HSE gives tetragonal Pt₂Nb₂Ca (I4/mmm) a unit-cell volume (Z = 2) of 205.8 Å³.
GGA-PBEsol gives monoclinic Ga₃ScY₄C₄O₄ (Pm) a volume of the conventional unit cell (Z = 1) of 220.6 Å³.
r²SCAN gives TiP (Fm-3m) a unit-cell volume of 123.7 Å³, a number of formula units Z of 4 and a volume per atom of 15.46 Å³.
r²SCAN predicts that tetragonal BeYSi₃ (I4mm) has a unit cell volume of 163.2 Å³, a number of formula units Z of 2 and a volume per atom of 16.32 Å³.
GGA-PBEsol predicts that hexagonal MoZr₂C (P6₃/mmc) has a cell volume of 127.2 Å³ and a number of formula units Z of 2.
GGA-PBEsol gives orthorhombic NbBiO₄ (Cmc2₁) a volume of the unit cell of 329.4 Å³ and a number of atoms in the cell of 24.
PET-OMat-S (machine-learned potential) gives La2MoO6 (P-31m) a volume of the unit cell (Z = 1) of 133.9 Å³.
r²SCAN gives SrCa3Al3Si5 (P-6m2) a unit-cell volume (Z = 1) of 268.6 Å³.
GGA-PBEsol gives monoclinic IrThY₂Br₃ (P2₁/m) a cell volume V of 422.4 Å³, a number of formula units Z of 2 and a volume per atom of 30.17 Å³.
r²SCAN predicts that monoclinic Pd₁₁Ni₃Sb₂ (C2/m) has a cell volume V of 942.7 Å³ and a number of formula units Z of 4.
r²SCAN gives Cu4O3 (I41/amd) a volume of the conventional unit cell of 331.6 Å³ and a number of atoms in the cell of 28.
r²SCAN+rVV10 predicts that tetragonal Hg₂CaF₆ (I4/mmm) has a unit-cell volume of 248.4 Å³ and a number of formula units Z of 2.
r²SCAN predicts that orthorhombic Ta₈N₁₃ (Pmm2) has a conventional cell volume (63 atoms) of 817.7 Å³ and a volume per atom of 12.98 Å³.
r²SCAN+U predicts that monoclinic PdNiPbF₆ (Pc) has a unit cell volume (Z = 2) of 266.8 Å³ and a volume per atom of 14.82 Å³.
PET-OMat-S (machine-learned potential) predicts that tetragonal In₂PbTe₄ (I422) has a volume of the unit cell of 500.0 Å³ and a number of atoms in the cell of 14.
PET-OMAD-S (machine-learned potential) gives triclinic SnCd₂Se₃S (P1) a volume of the conventional unit cell (7 atoms) of 188.8 Å³.
PET-OMat-S (machine-learned potential) predicts that trigonal TiSiC₂ (P3m1) has a volume of the conventional unit cell (12 atoms) of 142.3 Å³.
N12 gives tetragonal ULi₄O₅ (I4/m) a cell volume V of 195.5 Å³ and a number of formula units Z of 2.
PET-MAD-S 1.6 (machine-learned potential) gives orthorhombic Mo₃NbTaAg (Cmm2) a volume of the conventional unit cell (Z = 2) of 200.4 Å³.
PET-OMat-S (machine-learned potential) predicts that trigonal Ga₂SrSi₂ (P-3m1) has a cell volume of 115.7 Å³, a number of formula units Z of 1 and a volume per atom of 23.14 Å³.
SOGGA11 predicts that triclinic InHgCuS₃ (P1) has a unit cell volume (Z = 1) of 145.6 Å³.
GGA-PBEsol gives wurtzite AlP a cell volume (Z = 2) of 82.11 Å³.
r²SCAN gives Zr2CSb2 (P-3m1) a unit-cell volume (5 atoms) of 110.3 Å³.
PET-OMAD-S (machine-learned potential) gives Se (C2) a conventional cell volume of 143.8 Å³, a number of atoms in the cell of 6 and a volume per atom of 23.97 Å³.